Calculated properties

* monoclinic Mg₂SnTl₂Te₄ in #12: optB88-vdW directionally averaged hole effective mass (harmonic mean) 0.308 m_0
* Ag3SO4F in P-43m, at 4 GPa: HSE calculated lowest direct band-gap energy E_dir 3.797 eV
* BaBi2F8 in C2/m: r²SCAN (remark: elastically unstable) second-order elastic constant C11 154 GPa, second-order elastic constant C12 48.4 GPa, second-order elastic constant C13 38.8 GPa, second-order elastic constant C22 149 GPa, second-order elastic constant C23 52.2 GPa, second-order elastic constant C33 128 GPa
* monoclinic HfCrTe₄ in #10, scheme: MBD-FI, parts: layers: HSE06+MBD-FI (on r2SCAN+rVV10's structures) HSE06 exfoliation energy per unit area with many-body dispersion (MBD-FI) 18.44 meV/Å²
* monoclinic Ag₂BaGeSeS₃ in #8: r2SCAN+rVV10 V_zz(Ge) 1.66 ×10²¹ V/m², electric field gradient asymmetry η at the germanium nucleus 0.63, Ge quadrupolar coupling magnitude 7.85 MHz, highest Ge NQR frequency 1.27 MHz, V_zz(Se) 28.4 ×10²¹ V/m², electric field gradient asymmetry η at the selenium nucleus 0.65
* monoclinic Y₅CS₅ in #12: r²SCAN imaginary part of the interband dielectric function at 0.5 eV 1.5, imaginary part of the interband dielectric function at 0.75 eV 1.7, imaginary part of the interband dielectric function at 1 eV 1.2, imaginary part of the interband dielectric function at 1.25 eV 1.2, imaginary part of the interband dielectric function at 1.5 eV 1.2, imaginary part of the interband dielectric function at 2 eV 2.6
* rhombohedral SnPbF₆ in #148: r²SCAN E_above_hull 16 meV per atom, E_coh 4.10 eV/atom, density ρ 5.28 g/cc, spin-orbit-corrected formation energy per atom -2.626 eV/atom
* tetragonal Pt₂BaB₂ in #139: GGA-PBEsol enthalpy of formation -0.4 eV/atom
* tetragonal Pd₃MgLa₂P₄ in #115: r²SCAN average Bader volume of La 21.3 Å3, average Bader volume of Mg 5.9 Å3, average Bader volume of Pd 18.4 Å3, average Bader volume of P 20.7 Å3
* La2ZrS5 in Pnma, holes: r2SCAN with spin–orbit coupling S (600 K, doping 1e+18 cm⁻³) 541 μV K⁻¹, S (600 K, doping 1e+19 cm⁻³) 345 μV K⁻¹, S (600 K, doping 1e+20 cm⁻³) 174 μV K⁻¹, S (600 K, doping 1e+21 cm⁻³) 78 μV K⁻¹
* cubic Pb₁₃Rh₄Eu₃ in #223: r²SCAN nearest-neighbour Rh–Pb distance 2.76 angstrom, Pb–Pb nearest-neighbor distance 3.15 angstrom, nearest-neighbour Eu–Pb distance 3.53 angstrom
* Y2MgAg6 in C2/m: r²SCAN average Y Bader charge 1.66 e, average Mg Bader charge 1.51 e, average Ag Bader charge -0.80 e
* LaZn₄ on 6H-SiC(0001̄): r²SCAN interfacial energy γ 1.63 J m-2
* A15 IrTi₃, biaxially strained by +3.6% in the (001) plane, cell otherwise fixed: r²SCAN frequency of the lowest Γ-point optical mode (negative values denote imaginary frequencies) 57.14 cm-1
* tetragonal Ti₃PtO₈ in #113: r2SCAN+U bulk modulus K 160 GPa
* hexagonal Y₂O₂S in #194: r²SCAN nearest-neighbour Y–O distance 2.26 angstrom, nearest-neighbour Y–S distance 2.89 angstrom
* Sr8InGa2 in C2/m: r²SCAN second-order elastic constant C46 -0.9 GPa
* tetragonal Hg₂PbMgS₄ in #121: PET-OMAD-S (machine-learned potential) frequency of the lowest Γ-point optical mode (negative values denote imaginary frequencies) 19.98 cm-1
* rhombohedral Cu₃Ag₂ in #166: vdW-DF-cx (remark: doubtful: it includes the strain energy of another functional's geometry) enthalpy of formation 0.1 eV/atom
* monoclinic ordered Sc₀.₂₅Al₀.₇₅N in #8: HSE calculated energy band gap 5.0 eV
* monoclinic IrV₂Ge in #11: r²SCAN enthalpy of formation -0.4 eV/atom
* tetragonal Ca₃BN₃ in #123: r2SCAN with HSE06 band edges Fermi-level limit for hole doping measured upward from the top of the valence band 0.01 eV, n-type Fermi-level limit below the conduction band edge -0.69 eV
* rhombohedral TcLiO₃ in #161: r²SCAN calculated energy band gap 0.0 eV
* CuCoIrO6 in P31c: r2SCAN+U shifted to the HSE06 gap calculated absorption onset energy minus bandgap 0.05 eV, threshold energy for direct absorption of 10 per micrometer 1.31 eV, absorption coefficient at 589 nm from direct transitions 50 per μm, ideal solar cell efficiency for a 0.5 μm thick absorber with direct absorption only 31.7 %
* triclinic C₂₀H₄₀CuN₆O₆ in #2: r2SCAN+rVV10 calculated lowest direct bandgap 2.05 eV
* orthorhombic K₃ErSi₃O₁₀H₂ in #62, silicon self-interstitial: r2SCAN with HSE06 band edges (remark: further charges may be stable) ZPL position for hole capture by a center of charge +1 3.60 eV, Franck–Condon shift for hole capture at charge +1 1.20 eV, mean phonon energy of the q → q + 1 hole-capture transition with q = +1 81 meV, lower bound on the HR factor for hole capture at charge +1 14.8, classical barrier for nonradiative hole capture in charge state +1 1.20 eV, photoluminescence peak energy for radiative recombination of a valence-band hole with the defect in charge state +1 2.40 eV
* tetragonal ScNdGe in #139: r²SCAN single-axis rms displacement u_rms (Nd, 298 K) 0.082 angstrom, single-axis rms displacement u_rms (Sc, 298 K) 0.094 angstrom, single-axis rms displacement u_rms (Ge, 298 K) 0.084 angstrom
* tetragonal CaKRbCl₄ in #107: r2SCAN+rVV10 E_above_hull 48 meV per atom, E_coh 3.81 eV/atom, density ρ 2.28 g/cc
* trigonal IrNaKF₆ in #149: r²SCAN opposite-spin valence band edge below the VBM 0.29 eV, CBM offset between the two spin channels 2.75 eV
* triclinic C₄H₅BrClN₃ in #2, ε_biax = +1.5% in the (001) plane: r2SCAN+rVV10 (remark: doubtful) directionally averaged hole effective mass (harmonic mean) 1.715 m_0
* tetragonal CuAcLaO₄ in #107: r2SCAN+U E_above_hull 17 meV per atom, density ρ 8.32 g/cc, spin-orbit-corrected formation energy per atom -2.906 eV/atom
* orthorhombic FeTiSi in #62: r²SCAN V_zz(Si) -0.28 ×10²¹ V/m², electric field gradient asymmetry η at the silicon nucleus 0.67